Calculated properties

| Compound | Symmetry | Theory | Eg (r2SCAN+SOC) [eV] |
|---|---|---|---|
| PdRb₂Br₄ | P4/mmm | r²SCAN + SOC | 1.41 |
| WBa₅N₅ | C2/m | r²SCAN + SOC | 0.35 |
| BeHgS₂ | I4̄2d | r²SCAN + SOC | 1.88 |
| HfPbNa₂Te₄ | P2/m | r²SCAN + SOC | 0.33 |
| Cd₂PbCs₃Br₉ | P3̄m1 | r²SCAN + SOC | 1.69 |
| α′-CaB₂H₈ | - | r²SCAN + SOC | 5.64 |
| Tl3PbI5 | P212121 | r²SCAN + SOC | 2.19 |
| GaInMgTe₄ | I4̄ | r²SCAN + SOC | 1.50 |
| TaNa₃SeS₃ | R3m | r²SCAN + SOC | 3.35 |
| BaGeN2 | I-42d | r²SCAN + SOC | 2.93 |
| C₄H₁₂Cl₃CuN₂ | C2/c | r²SCAN + SOC | 3.25 |
| C₁₆H₁₂N₄O₄Zn | C2/c | r²SCAN + SOC | 3.24 |